Calculated properties

compound & space group & case & theory & remark & result & expt. \\
\hline
CoZn15 & P-6m2 & - & r2SCAN & - & cobalt site moment 1.20 μB & - \\
cubic BaF2 & Fm-3m & -1% biaxial strain in the (001) plane & PBEsol & - & computed lowest direct band-gap energy E_dir 6.978 eV & unstrained BaF2 (fluorite, Fm-3m): smallest direct gap 11.0 eV (single crystal, Γ15-Γ1 interband transition, above exciton peak, reflection spectra) \\
BaPtZn & P63/mmc & - & PET-OMat-S (machine-learned potential) & - & bulk modulus 50 GPa & - \\
Sr2YAlTe5 & No. 36 & Te-site vacancy, Wyckoff position 4a (0, 0.5, 0.42) & DD-RSH-CAM & further charges may be stable & (+2/0) thermodynamic transition level above the valence band edge 0.96 eV; (+2/0) thermodynamic transition level below the conduction band edge 1.04 eV & - \\
TlAgHfCl6 & No. 163 & - & r2SCAN+rVV10 & - & cell volume per atom 29.2 A^3/atom & - \\
Y5PdTe4 & No. 87 & - & r2SCAN+rVV10 & - & Y 4d partial density of states at the Fermi level per eV per Y atom 0.92; Pd 4d partial density of states at the Fermi level per eV per Pd atom 0.11; Te 5s partial density of states at the Fermi level per eV per Te atom 0.007; Te 5p partial density of states at the Fermi level per eV per Te atom 0.087 & - \\
Nb3Rh on amorphous Al2O3 & - & - & r2SCAN & a learned potential made the glass; this method failed a lab check: effective work function on HfO₂ & WF_eff 4.051 eV & - \\
α-Al2O3 & No. 167 & defect pair of Ge incorporated on the Al sublattice and a H interstitial defect & HSE06 & - & total magnetisation (charge state +2) 0 μB; total magnetisation (charge state 0) 0 μB; total magnetisation (charge state -1) 1 μB; total magnetisation (charge state -2) 0 μB & - \\
Tm4O4(BO3)Cl & No. 14 & - & r2SCAN & - & Cl quadrupolar coupling constant C_Q (absolute value) 7.23 MHz; highest ν_NQR(Cl) 3.68 MHz & - \\
Pt3Au6ZnHg2 & No. 35 & (100) plane strained biaxially by +2%, remaining dimensions unchanged & r2SCAN & without LO-TO splitting & top zone-centre optical mode 174 cm-1 & - \\
C14H10CuN4O6S2 & No. 2 & - & r2SCAN+rVV10 & - & N 2p electron count per atom (filled states) 3.2; band center ε_2p − E_VBM of occupied N states -4.55 eV; H 1s electron count per atom (filled states) 0.6; band center ε_1s − E_VBM of occupied H states -6.57 eV; S 3p electron count per atom (filled states) 3.5; band center ε_3p − E_VBM of occupied S states -3.84 eV & - \\
Ag3TeS4 & Pmn21 & - & r2SCAN+rVV10 & - & zz component of the Te electric-field-gradient tensor in its principal axis system -16.2 ×10²¹ V/m²; quadrupole asymmetry parameter for tellurium 0.12 & - \\